Computed values

## tetragonal Y2O2ClI [P4mm, No. 99]
r2SCAN results
unit cell volume: 128.4 Å³
number of formula units Z: 1
volume per atom: 21.41 Å³

## AlB2-type TaB2 [P6/mmm, No. 191]
PBEsol results
volume of the unit cell: 27.12 Å³
number of atoms in the cell: 3
volume per atom: 9.040 Å³

## monoclinic Al2Mn3Re3Y2B2 [Cm, No. 8]
r2SCAN results
unit cell volume: 371.3 Å³
number of atoms in the cell: 24

## rhombohedral ZnHg3PbTe5 [R3m, No. 160]
r²SCAN+SOC results
unit cell volume (hexagonal axes): 1079 Å³
number of atoms in the cell: 30

## Nb2WRu4Co [C2/m]
PBEsol results
volume of the conventional unit cell (Z = 2): 227.2 Å³
volume per atom: 14.20 Å³

## monoclinic Ti3Cu3O8 [C2/m, No. 12]
r²SCAN+U results
cell volume V (28 atoms): 311.1 Å³
volume per atom: 11.11 Å³

## monoclinic SnGe2O6 [C2, No. 5]
MACE-MPA-0 (machine-learned potential) results
unit cell volume (18 atoms): 282.9 Å³

## monoclinic Zn5N4H14O14 [C2/m, No. 12]
r²SCAN+rVV10 results
cell volume V: 683.8 Å³
number of formula units Z: 2
volume per atom: 9.240 Å³